## La4Sb3N2 (C2/m)
r2SCAN+rVV10 results
formation enthalpy: -1.3 eV per atom

## brownmillerite-type Ca2Al2O5
GGA-PBEsol results
formation enthalpy: -3.1 eV per atom
measured: Ca2Al2O5 (phase not stated): formation enthalpy = -707 kcal/mol, or -3.41 eV/atom (298 K)

## V3GeSi5 (I4mm)
r2SCAN meta-GGA results
formation enthalpy: -0.3 eV per atom

## Li5VO(PO4)2 (Ibam)
r2SCAN+U results
formation enthalpy: -2.6 eV per atom

## ScCuO2 (P-421m)
HSE06 hybrid DFT results
formation enthalpy: -2.3 eV per atom

## perovskite LaInO3
SCAN results
formation enthalpy: -2.8 eV per atom

## ScCo6Sn6 (P6/mmm)
r2SCAN meta-GGA results
formation enthalpy: 0.0 eV per atom

## SrCuScS3 (Cmcm)
r2SCAN meta-GGA results
formation enthalpy: -1.9 eV per atom

## LiNb3O8 (Cm)
r2SCAN meta-GGA results
formation enthalpy: -2.8 eV per atom

## BaRh2Si2 (P21/c)
r2SCAN meta-GGA results
formation enthalpy: -1.0 eV per atom

## Cu2HgSiSTe3 (Cm)
DFT-LDA results
remark: doubtful: it includes the strain energy of another functional's geometry
formation enthalpy: -0.1 eV per atom

## CoSnSb (Pmn21)
r2SCAN meta-GGA results
formation enthalpy: 0.0 eV per atom